Within DFT (r2SCAN), HfMgLiB₆ (P6̄m2, hexagonal) is found to have a volume of 9.4 Å³ per atom.